| crystal | symmetry | functional | remark | result |
|---|---|---|---|---|
| UNpWB6 | Pbam | r²SCAN | - | volume of the unit cell 392.8 Å³; number of atoms in the cell 36 |
| Zr₂SnB | No. 194 | r²SCAN | - | volume of the conventional unit cell 155.4 Å³; number of atoms in the cell 8 |
| PdAu₂In | No. 225 | PET-OMAD-S (machine-learned potential) | - | cell volume V (16 atoms) 273.2 Å³ |
| KPuSnF₆ | No. 143 | r²SCAN | - | cell volume 138.5 Å³; number of formula units Z 1 |
| LaMo₆Se₈ | No. 148 | r²SCAN | - | cell volume (hexagonal axes) 958.9 Å³; number of formula units Z 3 |
| SmSF | No. 166 | GGA-PBEsol | - | unit cell volume (hexagonal axes) 356.7 Å³; number of formula units Z 6; volume per atom 19.82 Å³ |
| tetragonal γ-lithium aluminate | - | GGA-PBE | - | cell volume 171.6 Å³; number of atoms in the cell 16 |
| indium monoselenide (InSe) | No. 8 | r2SCAN+D3(BJ) | - | cell volume V (8 atoms) 236.5 Å³ |
| SnGe | No. 186 | PET-MAD-S 1.6 (machine-learned potential) | - | volume of the unit cell 116.2 Å³; number of formula units Z 2; volume per atom 29.05 Å³ |
| SrIn2S4 | Cmcm | r2SCAN+rVV10 | - | unit cell volume (Z = 4) 630.3 Å³ |
| Ni₅CuIn₄ | No. 123 | N12 | - | cell volume V (10 atoms) 142.0 Å³ |
| Ga₄AlP₅ | No. 160 | PET-OMat-S (machine-learned potential) | - | cell volume (hexagonal axes) 626.0 Å³; number of formula units Z 3 |
| Pb₄SSe₃ | No. 74 | GFN1-xTB (tight binding) | doubtful: the cells may differ in a second way, such as a distortion that only some of them made, so their differences needn't come from the stated change | volume of the conventional unit cell 808.3 Å³; number of formula units Z 4 |
| MoSeTe | No. 160 | rev-vdW-DF2 | - | cell volume V (hexagonal axes) 205.6 Å³; number of formula units Z 3; volume per atom 22.85 Å³ |
| In₆AlP₅Sb₂ | No. 160 | r²SCAN | - | cell volume (hexagonal axes) 1153 Å³; number of atoms in the cell 42 |
| V₂PdAuS₄ | No. 149 | PET-MAD-S 1.6 (machine-learned potential) | - | unit cell volume (Z = 3) 393.9 Å³; volume per atom 16.41 Å³ |
| zirconium diiodide (ZrI₂) | No. 164 | r2SCAN+D3(BJ) | - | cell volume V 93.41 Å³; number of formula units Z 1 |
| RbK₅NiBi₅ | No. 59 | GGA-PBE | - | unit cell volume (Z = 2) 1012 Å³ |
| TaSi₂Ge₃ | No. 156 | GGA-PBEsol | - | cell volume V (Z = 1) 134.1 Å³; volume per atom 22.34 Å³ |
| LaHf₂NbN₄ | No. 166 | r²SCAN | - | cell volume V (hexagonal axes, Z = 3) 304.1 Å³ |
| Mg₃Pt₂Ga₄ | No. 12 | r²SCAN | - | volume of the unit cell 302.0 Å³; number of atoms in the cell 18 |
| ZrNbSi₂Bi₂ | No. 99 | PET-OMAD-S (machine-learned potential) | - | unit cell volume (Z = 1) 120.2 Å³ |
| Ge₂SeTe | No. 8 | r2SCAN+rVV10 | - | cell volume V 208.5 Å³; number of atoms in the cell 8 |
| La₂NiSiSe₆ | No. 123 | GGA-PBEsol | - | cell volume 218.5 Å³; number of atoms in the cell 10; volume per atom 21.85 Å³ |